Within GGA-PBEsol, Sn2Si3 (R-3m) is found to have a unit cell volume (hexagonal axes, 30 atoms) of 758.5 Å³.

ScCuSe2 (P3m1) was studied in PET-OMat-S (machine-learned potential), where its unit cell volume (Z = 1) equals 85.04 Å³.

NiCoP (P4/nmm) was studied in r2SCAN+rVV10, where its unit cell volume equals 65.13 Å³ and its number of atoms in the cell equals 6.

Al2VSc (Pmmm) was studied in MACE-MPA-0 (machine-learned potential), where its unit cell volume equals 66.59 Å³ and its number of atoms in the cell equals 4.

Within SCAN+rVV10, HfLiNO (Pmmn) is found to have a unit cell volume of 83.22 Å³, a number of formula units Z of 2 and a volume per atom of 10.40 Å³.

Within GGA-PBEsol, GaAlRu (Fdd2) is found to have a unit cell volume (Z = 8) of 331.7 Å³.

lanthanum monogermanide (LaGe) (Cmcm) was studied in r²SCAN, where its unit cell volume equals 216.2 Å³, its number of atoms in the cell equals 8 and its volume per atom equals 27.03 Å³.

Within r²SCAN, Li5HfTa6O12F3 (P-6c2) is found to have a unit cell volume of 596.2 Å³ and a number of formula units Z of 2.

Within r²SCAN, Am4Se7S (P1) is found to have a unit cell volume of 286.9 Å³ and a number of formula units Z of 1.

Sc2Ge2Te5 (P-3m1) was studied in DFT-LDA, where its unit cell volume equals 244.1 Å³, its number of formula units Z equals 1 and its volume per atom equals 27.12 Å³.

Within vdW-DF-cx, TiCl (P-3m1) is found to have a unit cell volume (4 atoms) of 73.56 Å³.

Within HSE, Cs4Pt2S2TeSe (Cm) is found to have a unit cell volume of 651.8 Å³ and a number of formula units Z of 2.

Sc8C2O (C2/m) was studied in r²SCAN, where its unit cell volume equals 397.6 Å³ and its number of formula units Z equals 2.

Within rev-vdW-DF2, Y4O5S (P-3m1) is found to have a unit cell volume (10 atoms) of 148.5 Å³.

Cu2NiRu (R3m) was studied in SevenNet-0 (machine-learned potential), where its unit cell volume (hexagonal axes, Z = 3) equals 146.8 Å³.

Bi2PbTe3Se (Pm) was studied in GFN1-xTB (tight binding), where its unit cell volume (Z = 2) equals 407.0 Å³ and its volume per atom equals 29.07 Å³.